{"formula": "Cu4 Fr2 Gd4 S9", "sg": "C2/m", "xc": "DFT-r2SCAN", "unit cell volume [Å³]": 896.4, "number of formula units Z": 2, "volume per atom [Å³]": 23.59}
{"formula": "Fe2P-type Pt2Ge", "xc": "r²SCAN+rVV10", "unit cell volume [Å³]": 137.6, "number of atoms in the cell": 9}
{"formula": "Cd1 Hg3 Te4", "sg": "I-42m", "xc": "DFT-r2SCAN", "unit cell volume (16 atoms) [Å³]": 567.0, "volume per atom [Å³]": 35.44}
{"formula": "Au1 Li3", "sg": "Fm-3m", "xc": "MS2", "unit cell volume [Å³]": 243.3, "number of formula units Z": 4}
{"formula": "La3Au3SbP2H3", "sg": "R3", "xc": "r²SCAN+D3(BJ)-ATM+SOC", "unit cell volume (hexagonal axes, 36 atoms) [Å³]": 669.6}
{"formula": "N1 O2 Ti6", "sg": "P42/mnm", "xc": "DFT-HSE06", "unit cell volume [Å³]": 216.6, "number of atoms in the cell": 18}
{"formula": "F2 H1 K1 O6 Te2", "sg": "P1", "xc": "r²SCAN+rVV10", "unit cell volume (Z = 1) [Å³]": 162.4, "volume per atom [Å³]": 13.53}
{"formula": "Y2HfO2N2", "sg": "Pbam", "xc": "DFT-r2SCAN", "unit cell volume [Å³]": 184.5, "number of formula units Z": 2, "volume per atom [Å³]": 13.18}
{"formula": "Ag3 Al2 La3", "sg": "P21/m", "xc": "DFT-r2SCAN", "unit cell volume [Å³]": 805.8, "number of atoms in the cell": 32}
{"formula": "Bi1 Ga5 Sb4", "sg": "Cm", "xc": "PET-OMat-S (machine-learned potential)", "unit cell volume (20 atoms) [Å³]": 614.7}
{"formula": "V4Al5", "sg": "I4/mmm", "xc": "PET-OMat-S (machine-learned potential)", "unit cell volume (18 atoms) [Å³]": 260.3}
{"formula": "ZrSiO4", "sg": "P63mc", "xc": "rigid-ion Morse (force field)", "unit cell volume [Å³]": 292.5, "number of formula units Z": 2}